With r²SCAN, we obtain for Cs2PdAuO4 (Amm2) a ⟨q_Bader⟩(Cs) of 0.87 e, a ⟨q_Bader⟩(Pd) of 0.99 e, a ⟨q_Bader⟩(Au) of 1.09 e and a ⟨q_Bader⟩(O) of -0.96 e.
With HSE, we obtain for the barium calcium nickel fluoride Ba2CaNi3F12 (R-3m, no. 166) a calculated bandgap of 6.21 eV.
Calculations on the Co-Pd-Ni compound CoPd2Ni5 (C2/m, no. 12) with MVS yield a mean density of states in a window of roughly ±0.4 eV centred on EF of 1.212 states/eV per atom, a spin polarization P close to the Fermi level of -75.80 % and a largest on-site spin moment of 2.011 μ_B.
With GGA-PBEsol, we obtain for the lanthanum palladium silicide LaPdSi (I4_1md, no. 109) ([110] axis strained uniaxially by +1.5%) a lowest q = 0 optical phonon frequency ν_opt (minus sign if imaginary) of 71.35 1/cm.
Calculations on MgVO(PO4) (P-1, no. 2) with r2SCAN+U yield a distance to the convex hull of 40 meV atom⁻¹ and a ρ_calc of 3.47 g/cm³.
With r²SCAN, we obtain for YZr2Zn9 (R-3m) an yttrium 4d occupation number per atom of 2.8, a band center ε_4d − EF of occupied Y states of -2.13 eV, a zirconium 4d occupation number per atom of 3.6, a band center ε_4d − EF of occupied Zr states of -1.58 eV, a zinc 3d occupation number per atom of 10 and a band center ε_3d − EF of occupied Zn states of -7.51 eV.
Calculations on the lead hafnium tin oxide Pb10Hf3Sn7O30 (R3, no. 146) with r2SCAN+rVV10 with the gap of HSE06, with independent particles yield an imaginary part of the film's refractive index at 193 nm of 1.39 and a n_film(193 nm) of 2.88.
With HSE06+BSE, we obtain for ordered WAl0.5In0.5S4 (Cm, no. 8) a median energy of optical transitions of 2.796 eV.